Compound  Symmetry  Functional  Remark  Energy given off on taking up solid Mg [eV per Mg atom]
Mg2Ir2Be  P4/mbm  DFT (r2SCAN)  the crystal is unstable  0.54